{"compound": "Ti4GaO8", "space_group": "Cm, monoclinic", "method": "r2SCAN+U", "unit cell volume (26 atoms) [Å³]": 308.6}
{"compound": "Zr6CdGa", "space_group": "Pm-3", "method": "rSCAN", "unit cell volume [Å³]": 170.1, "number of atoms in the cell": 8, "volume per atom [Å³]": 21.26}
{"compound": "PdBaGe2", "space_group": "Pmmn, orthorhombic", "method": "r2SCAN+rVV10", "unit cell volume (Z = 2) [Å³]": 190.6}
{"compound": "LiH2OCl", "space_group": "Pmma, orthorhombic", "method": "r2SCAN meta-GGA", "unit cell volume (Z = 2) [Å³]": 109.9}
{"compound": "TlY2", "space_group": "P6_3/mmc, hexagonal", "method": "r2SCAN+rVV10", "unit cell volume (Z = 2) [Å³]": 167.5}
{"compound": "Y2TeSe3", "space_group": "P-4m2, tetragonal", "method": "HSE06 hybrid DFT", "unit cell volume [Å³]": 145.6, "number of formula units Z": 1}
{"compound": "Al4ThC4", "space_group": "P2/m, monoclinic", "method": "r2SCAN meta-GGA", "unit cell volume (9 atoms) [Å³]": 129.0}
{"compound": "YP", "space_group": "F-43m", "method": "GGA-PBEsol", "unit cell volume [Å³]": 241.0, "number of atoms in the cell": 8}
{"compound": "MoTi", "space_group": "R-3m, rhombohedral", "method": "GGA-PBEsol", "unit cell volume (hexagonal axes, Z = 3) [Å³]": 94.14}
{"compound": "NH5VSe2O7", "space_group": "P2_1/m, monoclinic", "method": "r2SCAN+U", "unit cell volume (Z = 2) [Å³]": 330.2}
{"compound": "Ir2YB2C", "space_group": "I4/mmm, tetragonal", "method": "r2SCAN meta-GGA", "unit cell volume [Å³]": 150.0, "number of atoms in the cell": 12, "volume per atom [Å³]": 12.50}
{"compound": "HfTi2Zn2Al2", "space_group": "C2/m", "method": "GGA-PBEsol", "unit cell volume (Z = 4) [Å³]": 447.2}